DFT results

| formula | space group | method | remark | shear sound speed (polycrystalline) [km s⁻¹] | elastic Debye temperature θ<sub>D</sub> [K] |
|---|---|---|---|---|---|
| Al1 Mn1 Pd6 | P4/mmm, #123 | DFT (r2SCAN) | - | 2.010 | 276.3 |
| Al2 As1 Sb1 | P3m1, #156 | DFT (LDA) | - | 2.857 | 322.9 |
| Ni5 Pd2 Pt1 | Cmmm, #65 | EAM (force field) | - | 2.188 | 317.2 |
| Fe3Pt4Cu | P4/mmm | DFT (r2SCAN) | - | 2.313 | 322.1 |
| Ag1 Fr1 S1 | Cmcm, #63 | DFT (PBEsol) | - | 1.040 | 104.2 |
| Co1 Mn2 | P-3m1, #164 | DFT (PBEsol) | doubtful | 3.480 | 516.7 |
| Nb2Rh | Fmmm | DFT (r2SCAN) | - | 2.363 | 311.9 |
| As1 In1 O4 | Cmcm, #63 | DFT (r2SCAN) | - | 2.874 | 403.5 |